Computed values

At the r2SCAN+U+rVV10 and HSE06 level, V(BF4)2 in C2/m shows an ion-clamped dielectric constant of 1.92, an ε_0 − ε_∞ of 1.46, a refractive index of 1.39, a Δn of 0.058, a normal-incidence reflectance below the band gap of 0.026 and an electronic part of the polarisability (α_el) of 7.08 Å³ per formula unit.
According to r2SCAN, Cs2AgBiF6 in Fm-3m has a K_0 of 43 GPa.
According to r2SCAN and HSE06, RuOF3 in P212121 has a max. polar LO freq. of 875 cm^-1.
At the r2SCAN+U level, LiVO2 in C2/m shows a magnitude of the V quadrupole coupling constant of 7.84 MHz, a highest-frequency V NQR line of 1.55 MHz, a principal EFG component V_zz at the O site of -0.72 ×10²¹ V/m², a (V_xx − V_yy)/V_zz at the O site of 0.90, a magnitude of the O quadrupole coupling constant of 0.444 MHz and a highest-frequency O NQR line of 0.119 MHz.
According to HSE06, a N-on-O substitution complexed with a N-on-O substitution (N(O)–N(O)) in MgO has an E_bind (E_F = E_v + E_g/2, isolated defects minus complex) of -0.36 eV, an E_bind (n-type limit, E_F = E_c, isolated defects minus complex) of -0.52 eV and an E_bind (neutral pair from neutral constituents, isolated defects minus complex) of 0.18 eV.
According to r2SCAN, TaVPd4 in C2/m has a Bader partial charge averaged over Ta sites of 1.46 e, a Bader partial charge averaged over V sites of 1.15 e and a Bader partial charge averaged over Pd sites of -0.65 e.
At the r2SCAN level, La3In in P63/mmc shows a magnetisation μ_0M of 0.062 T and an electron spin polarisation at ε_F of 13 %.
At the r2SCAN level, AlB2 in P6/mmm shows an electronic density of states near the Fermi level (within about 0.4 eV) of 0.100 states/eV per atom.